crystal & space group & theory & result \\
\hline
ThNiSi & I41md & r2SCAN+rVV10 & share of sunlight that a flat surface absorbs 46 %; plasmonic quality −ε1/ε2 at 633 nm 0.00; reflectance at 633 nm 51 % \\
BaAl₃Ge & I4mm & r²SCAN & share of sunlight that a flat surface absorbs 42 %; plasmonic quality −ε1/ε2 at 532 nm 0.00; reflectance at 532 nm 57 %; transmittance of daylight through a film 10 nm thick 17 %; contrast of the reflectance between polarisations at 532 nm 1 points \\